When WSn2S6 (C2/m) is calculated with rev-vdW-DF2, the volume of the conventional unit cell (18 atoms) is 402.4 Å³. When Al3Li2Ni3Sc3Zn (Imm2) is calculated with PET-OMat-S (machine-learned potential), the unit cell volume is 355.0 Å³ and the number of formula units Z is 2. We ran AM05 on zinc-blende ZnSe (F-43m) and found that its unit cell volume is 179.3 Å³ and its number of formula units Z is 4. We ran DFT (r2SCAN) on Ir4Cd3Si (Fmmm) and found that its volume of the conventional unit cell (32 atoms) is 498.0 Å³. We ran MACE-MPA-0 (machine-learned potential) on Al3Co4Ge (P4/mmm) and found that its volume of the conventional unit cell is 93.00 Å³, its number of atoms in the cell is 8 and its volume per atom is 11.63 Å³. When Cr2NbC3 (P-3m1) is calculated with DFT-PBE, the volume of the unit cell is 57.33 Å³ and the number of atoms in the cell is 6. When KScNb2O6 (P4/mmm) is calculated with SevenNet-l3i5 (machine-learned potential), the unit cell volume is 132.2 Å³, the number of atoms in the cell is 10 and the volume per atom is 13.22 Å³. When LuN4Zr3 (Pm-3m) is calculated with DFT (r2SCAN), the volume of the conventional unit cell is 98.16 Å³ and the number of atoms in the cell is 8. We ran HISS on Br6LiRbTe (P312) and found that its unit-cell volume is 330.7 Å³ and its number of formula units Z is 1. We ran hybrid DFT (HSE06) on HgS2Te3Zn4 (Cm) and found that its conventional cell volume is 524.1 Å³ and its number of atoms in the cell is 20. We ran DFT-PBEsol on wurtzite SiGe (P63mc) and found that its cell volume is 84.82 Å³, its number of atoms in the cell is 4 and its volume per atom is 21.21 Å³. We ran DFT (r2SCAN) on GePPt5 (P4/mmm) and found that its cell volume is 107.2 Å³, its number of formula units Z is 1 and its volume per atom is 15.31 Å³. When Ta5VW6 (Immm) is calculated with DFT (r2SCAN), the conventional cell volume (Z = 2) is 394.3 Å³. When CsAuF2 (I4/mcm) is calculated with DFT (r2SCAN), the unit cell volume is 372.2 Å³ and the number of formula units Z is 4. When F6InP (R-3) is calculated with mBEEF, the unit cell volume (hexagonal axes) is 362.1 Å³ and the number of atoms in the cell is 24. We ran vdW-DF3-opt2 on CaZn2 (Imma) and found that its unit-cell volume is 245.6 Å³, its number of atoms in the cell is 12 and its volume per atom is 20.47 Å³. When AgBr4Cl4Cu3 (C2/m) is calculated with DFT (LDA) (remark: doubtful), the unit cell volume (24 atoms) is 505.0 Å³. When Bi2MnO4 (P21/c) is calculated with DFT (r2SCAN), the unit cell volume is 223.6 Å³ and the number of formula units Z is 2. We ran DFT (LDA) on half-Heusler MgNaP and found that its volume of the conventional unit cell is 243.2 Å³ and its number of atoms in the cell is 12. We ran PET-OMat-S (machine-learned potential) on TiCo2IrSi5 (P3m1) and found that its volume of the conventional unit cell is 128.4 Å³ and its number of formula units Z is 1. We ran r2SCAN+U on MgMnV(PO4)2F2 (P1) and found that its volume of the conventional unit cell (15 atoms) is 176.5 Å³ and its volume per atom is 11.77 Å³. We ran HSE12s on AgPd7 (Fm-3m) and found that its cell volume is 487.0 Å³ and its number of formula units Z is 4. We ran SevenNet-0 (machine-learned potential) on HfLuNbO6 (P-31c) and found that its volume of the conventional unit cell (18 atoms) is 233.6 Å³. We ran DFT (r2SCAN) on Co2O4H (P2/m) and found that its unit cell volume is 52.36 Å³ and its number of formula units Z is 1.